DFT results

| compound | symmetry | case | method | remark | result |
|---|---|---|---|---|---|
| ordered Ba₀.₅Ca₀.₅PbCl₄ | Pmmm | - | r2SCAN shifted to the HSE06 gap+SOC | - | refractive index at long wavelengths 1.95; electronic permittivity 3.81; refractive index at 589 nm 2.01; birefringence at long wavelengths 0.007; birefringence at 589 nm 0.008; Abbe number 21 |
| Cl₆PaTl | R3̄ | - | r2SCAN+rVV10 | - | hole mass (in the ab plane) 4.7 m_e; hole mass (along c) 2.3 m_e |
| Ga₂S₂Te | I4₁md | Te_{Ga}, under the most favorable growth conditions for the defect | r2SCAN+rVV10 with HSE06 band edges | further charges may be stable | formation energy with Fermi level in mid gap 1.99 eV |
| ZnIn2SeS3 | P1 | - | r2SCAN | signs depend on the cell's orientation | second-harmonic coefficient (d31) -0.77 pm/V; second-harmonic coefficient (d33) 0.63 pm/V; second-harmonic coefficient (d13) -0.59 pm/V; second-harmonic coefficient (d16) -0.56 pm/V |